Q: What does r²SCAN+D3(BJ) give for NbCdI₄ (niobium cadmium iodide) [C2/m, No. 12] (remark: doubtful: the cells may be in different spin or electronic states, so their differences needn't come from the stated change)?
A: The cell volume (12 atoms) is 404.6 Å³.

Task: estimate the GGA-PBEsol result for A15 SnTa₃.
Answer: cell volume (Z = 2) 145.6 Å³

Q: What does HSEsol give for Mo₂H (molybdenum hydride) [C2/m, No. 12]?
A: The unit-cell volume (6 atoms) is 65.08 Å³.

Task: estimate the r²SCAN result for B₂GdHO₅ [P2₁/c, No. 14].
Answer: unit cell volume 314.6 Å³ and number of atoms in the cell 36

Q: What does GGA-PBE give for CsCl-type BeRh?
A: The unit cell volume is 21.48 Å³ and the number of formula units Z is 1.

Q: What does r²SCAN+rVV10 give for ordered FeSe₀.₅S₁.₅ [Pmn2₁, No. 31]?
A: The cell volume V (12 atoms) is 169.1 Å³.

Task: estimate the HSE result for Au2AgCu [P4/mmm].
Answer: conventional cell volume 64.74 Å³, number of atoms in the cell 4 and volume per atom 16.18 Å³

Task: estimate the LDA result for rock salt CCr.
Answer: unit cell volume (Z = 4) 63.91 Å³

Task: estimate the LDA result for the Mn-Zn compound MnZn₃ [P6₃/mmc, No. 194].
Answer: volume of the conventional unit cell (Z = 2) 98.33 Å³

Task: estimate the r²SCAN result for the Fe-Ni-Ru compound FeNi₄Ru [P-1, No. 2].
Answer: cell volume V 136.7 Å³ and number of formula units Z 2

Task: estimate the PET-OMat-S (machine-learned potential) result for the Y-Zn-Pt compound Y₂ZnPt₃ [R-3m, No. 166].
Answer: cell volume V (hexagonal axes) 337.4 Å³ and number of atoms in the cell 18

Q: What does HSE06+D3 give for PbBeF4 [P21]?
A: The unit cell volume is 157.1 Å³ and the number of atoms in the cell is 12.

Task: estimate the rev-vdW-DF2 result for beta-SSn.
Answer: unit cell volume 193.0 Å³ and number of formula units Z 4

Task: estimate the r²SCAN result for CN₅Nb₅Ta [P3m1, No. 156].
Answer: cell volume (Z = 1) 130.2 Å³

Task: estimate the HSE result for thortveitite-type Cd₂O₇V₂.
Answer: volume of the unit cell (Z = 2) 311.9 Å³

Q: What does GGA-PBEsol give for BiInO3 [Pnma]?
A: The unit cell volume (20 atoms) is 272.8 Å³.

Q: What does GGA-PBEsol give for WAl2B2 [Imm2]?
A: The volume of the unit cell (Z = 2) is 124.1 Å³.

Q: What does GGA-PBEsol give for the La-Ir-Rh compound La₂IrRh [Fm-3m, No. 225]?
A: The unit cell volume (Z = 4) is 353.9 Å³ and the volume per atom is 22.12 Å³.

Q: What does r²SCAN give for the Sr-Mg-Ga-Al compound SrMg₂Ga₄Al [R-3m, No. 166]?
A: The cell volume (hexagonal axes, Z = 3) is 514.3 Å³.

Q: What does r²SCAN+rVV10 give for HgV₂O₆ (mercury vanadium oxide) [Ccce, No. 68]?
A: The cell volume (36 atoms) is 451.4 Å³.

Q: What does GGA-PBE give for the Pt-Cu-Al compound PtCuAl₃ [P3m1, No. 156]?
A: The unit-cell volume (Z = 1) is 78.94 Å³.

Q: What does GGA-PBE give for L12 Ga₃Sc [Pm-3m, No. 221]?
A: The volume of the unit cell (Z = 1) is 70.16 Å³.

Q: What does GGA-PBE give for Zn2SeTe [R3m]?
A: The cell volume (hexagonal axes) is 318.4 Å³ and the number of atoms in the cell is 12.

Task: estimate the PET-OMAD-S+D3(BJ) (machine-learned potential) result for Na₃ScCl₆ (sodium scandium chloride) [R-3, No. 148].
Answer: unit cell volume (hexagonal axes, 30 atoms) 704.4 Å³ and volume per atom 23.48 Å³